orthorhombic Na3 O2 P1 S2 (#61) | r²SCAN shifted to the HSE06 gap | refractive index at long wavelengths 1.78 | electronic permittivity 3.16 | refractive index at 589 nm 1.82 | birefringence at long wavelengths 0.108 | birefringence at 589 nm 0.121 | Abbe number 30
trigonal Ce2 O6 Po1 (#164) | r²SCAN shifted to the HSE06 gap | refractive index at long wavelengths 2.52 | electronic permittivity 6.35 | refractive index at 589 nm 2.70 | birefringence at long wavelengths 0.081 | birefringence at 589 nm 0.127 | Abbe number 9.3